Within r2SCAN with HSE06 band edges, the point defect Co$_{Mo}$ in monoclinic Y$_{2}$Mo$_{4}$O$_{15}$ (space group P2$_{1}$/c) (4e site at (0.12, 0.1, 0.16), most favorable growth conditions for the defect) is found to have a defect formation energy at the valence band maximum (q = +2) of 1.98 eV, a defect formation energy at the valence band maximum (q = +1) of 3.18 eV, a defect formation energy at the valence band maximum (q = 0) of 4.87 eV, a defect formation energy at the valence band maximum (q = -1) of 6.96 eV and a defect formation energy at the valence band maximum (q = -2) of 10.11 eV.
A two-dimensional (2D) nanosheet of monoclinic GaAl$_{2}$Te$_{3}$ (space group C2/m) (1-layer slab) was studied in rVV10, where its energy of cleavage equals 0.3 J m-2.
Within r2SCAN+rVV10, Na2GeO2(OH)2·5H2O (space group P21) is found to have a number of electrons in occupied 4s states per Ge atom of 0.6, a mean energy of the filled germanium 4s states measured from the valence band edge of -6.81 eV, a number of electrons in occupied 4p states per Ge atom of 1.0, a mean energy of the filled germanium 4p states measured from the valence band edge of -3.53 eV, a number of electrons in occupied 2p states per O atom of 5.0 and a mean energy of the filled oxygen 2p states measured from the valence band edge of -2.55 eV.
Within r2SCAN, triclinic Ti$_{8}$GeSi$_{7}$ (space group P$\bar{1}$) (at a temperature of 600 K) is found to have a 50% thermal conductivity accumulation frequency at 100 nm grain size of 111 1/cm and a 90% thermal conductivity accumulation frequency at 100 nm grain size of 229 1/cm.
Within r2SCAN, tetragonal CaScInGa (space group P4mm) is found to have an absorptive part ε$_{2}$ of the interband dielectric function averaged from 800 to 2500 nm of 24.
triclinic C$_{10}$H$_{7}$F$_{3}$O$_{3}$ (space group P$\bar{1}$) was studied in r2SCAN+rVV10, where its ⟨V$_{Bader}$⟩(C) equals 8.7 Å³, its ⟨V$_{Bader}$⟩(H) equals 5.5 Å³, its ⟨V$_{Bader}$⟩(O) equals 15.3 Å³ and its ⟨V$_{Bader}$⟩(F) equals 14.8 Å³.
Within r2SCAN, tetragonal MnCoRh$_{2}$ (space group P4/mmm) is found to have a density of electronic states at ε$_{F}$ of 0.62 per eV per atom.
orthorhombic TaNiZn (space group Pmma) was studied in r2SCAN, where its electric field gradient (EFG) V$_{zz}$ at tantalum nuclei equals -9.29 ×10²¹ V/m², its EFG asymmetry parameter η at the Ta site equals 0.75, its Ta NQCC (absolute value) equals 712 MHz, its highest Ta NQR frequency equals 143 MHz, its electric field gradient (EFG) V$_{zz}$ at nickel nuclei equals 2.02 ×10²¹ V/m² and its EFG asymmetry parameter η at the Ni site equals 0.59.
Within r2SCAN with HSE06 band edges, the point defect Bi$_{Ga}$ in cubic Bi$_{3}$Ga$_{5}$O$_{12}$ (space group Ia$\bar{3}$d) (Wyck. 16a, frac. coords. 0 0 0, most defect-favoring growth limit) (remark: further charges may be stable) is found to have a formation energy (E$_{F}$ = E$_{g}$/2) of 1.24 eV.
Within r2SCAN, tetragonal TaCu$_{5}$Zn$_{4}$ (space group P4/mmm) is found to have a K$_{0}$ of 146 GPa.
Within r2SCAN, orthorhombic La$_{4}$Zn$_{2}$O (space group Pbam) (remark: the magnetic order is undecided) is found to have a magnetic moment of 0.0 μB/atom.
Within r2SCAN+rVV10 shifted to the HSE06 gap, rhombohedral SmSI (space group R$\bar{3}$m) (remark: 4f levels left out) is found to have a direct optical absorption onset E$_{onset}$ at 1 μm⁻¹ of 3.64 eV, a calculated energy difference ΔE (absorption onset minus band gap) of 0.35 eV, a direct optical absorption onset E$_{onset}$ at 10 μm⁻¹ of 4.20 eV, an absorption coefficient at 589 nm from direct transitions of 0.00 per μm and a theoretical maximum power conversion efficiency of a 0.5 μm thick solar cell from direct absorption of 0.7 %.